{"formula": "NpP2ClO8", "sg": "C2/m, No. 12", "xc": "r2SCAN meta-GGA", "electron effective mass [m_e]": 18.00}
{"formula": "Mo2LaCaO6", "sg": "Pm, No. 6", "xc": "r2SCAN+U", "electron effective mass [m_e]": 2.40}